Crystal	Method	Remark	Result
Ba0.5Sr0.5HfO3/BaSn0.25Ti0.75O3 on Ba0.5Sr0.5HfO3(001)	a dielectric-dependent hybrid+SOC	-	VBO (Ba₀.₅Sr₀.₅HfO₃ − BaSn₀.₂₅Ti₀.₇₅O₃) -0.669 eV; computed band gap of Ba₀.₅Sr₀.₅HfO₃ 6.000 eV; computed band gap of BaSn₀.₂₅Ti₀.₇₅O₃ 3.324 eV
Sr₀.₅Pb₀.₅Zr₀.₇₅Hf₀.₂₅O₃/Ba₀.₅Ca₀.₅ZrO₃ heterostructure grown on Ba₀.₅Ca₀.₅ZrO₃(001)	a dielectric-dependent hybrid+SOC	-	VBO (Sr₀.₅Pb₀.₅Zr₀.₇₅Hf₀.₂₅O₃ − Ba₀.₅Ca₀.₅ZrO₃) 1.293 eV; computed band gap of Sr₀.₅Pb₀.₅Zr₀.₇₅Hf₀.₂₅O₃ 4.320 eV; computed band gap of Ba₀.₅Ca₀.₅ZrO₃ 5.555 eV
Ba₀.₅Sr₀.₅ZrO₃/BiLuO₃ heterostructure grown on Ba₀.₅Sr₀.₅ZrO₃(001)	a dielectric-dependent hybrid+SOC	-	VBO (Ba₀.₅Sr₀.₅ZrO₃ − BiLuO₃) -1.121 eV; computed band gap of Ba₀.₅Sr₀.₅ZrO₃ 5.496 eV; computed band gap of BiLuO₃ 3.557 eV
In₀.₃₇₅Al₀.₆₂₅As₀.₆₂₅P₀.₃₇₅/In₀.₃₁₂₅Al₀.₁₈₇₅Ga₀.₅P heterostructure grown on GaAs(001)	HSE06+SOC	-	VBO (In₀.₃₇₅Al₀.₆₂₅As₀.₆₂₅P₀.₃₇₅ − In₀.₃₁₂₅Al₀.₁₈₇₅Ga₀.₅P) 0.136 eV; computed band gap of In₀.₃₇₅Al₀.₆₂₅As₀.₆₂₅P₀.₃₇₅ 1.883 eV; computed band gap of In₀.₃₁₂₅Al₀.₁₈₇₅Ga₀.₅P 2.084 eV
GaN/Al0.375Ga0.625N on Al0.75Ga0.25N(0001)	HSE06+SOC	this method failed a lab check: barrier for holes	VBO (GaN − Al₀.₃₇₅Ga₀.₆₂₅N) 0.350 eV
AlAsP (P fraction 0.1875)/SiGe (Ge fraction 0.96875) heterostructure grown on Ge(110)	HSE06+SOC	-	VBO (AlAs₀.₈₁₂₅P₀.₁₈₇₅ − Si₀.₀₃₁₂₅Ge₀.₉₆₈₇₅) -1.328 eV; computed band gap of AlAs₀.₈₁₂₅P₀.₁₈₇₅ 1.987 eV; computed band gap of Si₀.₀₃₁₂₅Ge₀.₉₆₈₇₅ 0.724 eV
Ba₀.₅Pb₀.₅Hf₀.₂₅Sn₀.₇₅O₃/Sr₀.₅Pb₀.₅ZrO₃ heterostructure grown on Ba₀.₅Pb₀.₅Hf₀.₂₅Sn₀.₇₅O₃(001)	a dielectric-dependent hybrid+SOC	-	VBO (Ba₀.₅Pb₀.₅Hf₀.₂₅Sn₀.₇₅O₃ − Sr₀.₅Pb₀.₅ZrO₃) -0.820 eV; computed band gap of Ba₀.₅Pb₀.₅Hf₀.₂₅Sn₀.₇₅O₃ 4.250 eV; computed band gap of Sr₀.₅Pb₀.₅ZrO₃ 4.293 eV
BaTiO₃/PbSnO₃ heterostructure grown on La₀.₅Bi₀.₅Sc₀.₅In₀.₅O₃(001)	a dielectric-dependent hybrid+SOC	-	VBO (BaTiO₃ − PbSnO₃) -0.281 eV; computed band gap of BaTiO₃ 3.058 eV; computed band gap of PbSnO₃ 3.000 eV
GaSb/In0.625Al0.375P0.375Sb0.625 on GaSb(001)	HSE06+SOC	-	VBO (GaSb − In₀.₆₂₅Al₀.₃₇₅P₀.₃₇₅Sb₀.₆₂₅) 0.384 eV; computed band gap of GaSb 0.589 eV; computed band gap of In₀.₆₂₅Al₀.₃₇₅P₀.₃₇₅Sb₀.₆₂₅ 0.955 eV
AlGaN (Al fraction 0.75)/AlN heterostructure grown on AlN(0001)	HSE06+SOC	this method failed a lab check: barrier for holes	VBO (Al₀.₇₅Ga₀.₂₅N − AlN) 0.135 eV
GaN/InAlN (In fraction 0.125) heterostructure grown on AlN(0001)	HSE06+SOC	this method failed a lab check: barrier for holes	VBO (GaN − In₀.₁₂₅Al₀.₈₇₅N) 0.542 eV
Ba₀.₅Ca₀.₅ZrO₃/Ba₀.₅Sr₀.₅Zr₀.₇₅Sn₀.₂₅O₃ heterostructure grown on La₀.₅Bi₀.₅In₀.₅Y₀.₅O₃(001)	a dielectric-dependent hybrid+SOC	-	VBO (Ba₀.₅Ca₀.₅ZrO₃ − Ba₀.₅Sr₀.₅Zr₀.₇₅Sn₀.₂₅O₃) 0.0167 eV; computed band gap of Ba₀.₅Ca₀.₅ZrO₃ 5.54 eV; computed band gap of Ba₀.₅Sr₀.₅Zr₀.₇₅Sn₀.₂₅O₃ 5.81 eV
Al₀.₈₇₅Ga₀.₁₂₅P₀.₅₆₂₅Sb₀.₄₃₇₅/Ge heterostructure grown on Cd₀.₆₂₅Mg₀.₃₇₅S(110)	HSE06+SOC	-	VBO (Al₀.₈₇₅Ga₀.₁₂₅P₀.₅₆₂₅Sb₀.₄₃₇₅ − Ge) -0.896 eV; computed band gap of Al₀.₈₇₅Ga₀.₁₂₅P₀.₅₆₂₅Sb₀.₄₃₇₅ 1.45 eV; computed band gap of Ge 0.239 eV
KTaO₃/CaHf₀.₅Sn₀.₅O₃ heterostructure grown on CaHf₀.₅Sn₀.₅O₃(001)	a dielectric-dependent hybrid+SOC	-	VBO (KTaO₃ − CaHf₀.₅Sn₀.₅O₃) 0.495 eV; computed band gap of KTaO₃ 3.789 eV; computed band gap of CaHf₀.₅Sn₀.₅O₃ 6.857 eV
β-Al₀.₂₅In₀.₂₅Ga₁.₅O₃/β-Ga₂O₃ heterostructure grown on β-Ga₂O₃(010)	a dielectric-dependent hybrid+SOC	this method failed a lab check: barrier for holes	VBO (β-Al₀.₂₅In₀.₂₅Ga₁.₅O₃ − β-Ga₂O₃) 0.028 eV
LaScO₃/KNbO₃ heterostructure grown on KNbO₃(001)	a dielectric-dependent hybrid+SOC	-	VBO (LaScO₃ − KNbO₃) -0.103 eV; computed band gap of LaScO₃ 6.197 eV; computed band gap of KNbO₃ 2.889 eV
β-Al₀.₂₅In₀.₂₅Ga₁.₅O₃/β-Al₁.₅In₀.₂₅Ga₀.₂₅O₃ heterostructure grown on β-Ga₂O₃(010)	a dielectric-dependent hybrid+SOC	this method failed a lab check: barrier for holes	VBO (β-Al₀.₂₅In₀.₂₅Ga₁.₅O₃ − β-Al₁.₅In₀.₂₅Ga₀.₂₅O₃) 0.201 eV